Simulation summary

RbMn2NTe (I4mm) by r²SCAN => formation enthalpy -0.54 eV/atom
AlB2-type yttrium diboride by r²SCAN => DOS within ~0.2 eV of E_F 0.288 states/eV per atom, mean Fermi velocity ⟨v_F⟩ 6.475 10⁵ m/s, direction-averaged Drude plasma frequency 5.211 eV, Drude plasma frequency for light polarized in the basal plane 5.405 eV, intraband plasma energy for polarisation parallel to the c axis 4.800 eV, direction-averaged ρλ 12.24 10⁻¹⁶ Ω m²